First-principles data

r2SCAN meta-GGA gives ScCoNiIn (space group F-43m) a Sc 3d partial density of states at the Fermi level per eV per Sc atom of 0.45, a Co 3d partial density of states at the Fermi level per eV per Co atom of 0.24, a Ni 3d partial density of states at the Fermi level per eV per Ni atom of 0.34, an In 5s partial density of states at the Fermi level per eV per In atom of 0.023 and an In 5p partial density of states at the Fermi level per eV per In atom of 0.26. r2SCAN meta-GGA predicts that SrAu4Bi (space group F-43m) has a Sr 4d partial density of states at the Fermi level per eV per Sr atom of 0.21, an Au 5d partial density of states at the Fermi level per eV per Au atom of 0.067, a Bi 6s partial density of states at the Fermi level per eV per Bi atom of 0.062 and a Bi 6p partial density of states at the Fermi level per eV per Bi atom of 0.64. r2SCAN meta-GGA gives Sc2Pd4GaAl (space group P4/mmm) a Sc 3d partial density of states at the Fermi level per eV per Sc atom of 0.60, a Pd 4d partial density of states at the Fermi level per eV per Pd atom of 0.24, a Ga 4s partial density of states at the Fermi level per eV per Ga atom of 0.056, a Ga 4p partial density of states at the Fermi level per eV per Ga atom of 0.53 and an Al 3p partial density of states at the Fermi level per eV per Al atom of 0.53. r2SCAN meta-GGA gives Mg2Au3Ga (space group P-3m1) an Au 5d partial density of states at the Fermi level per eV per Au atom of 0.059, a Ga 4s partial density of states at the Fermi level per eV per Ga atom of 0.12 and a Ga 4p partial density of states at the Fermi level per eV per Ga atom of 0.40.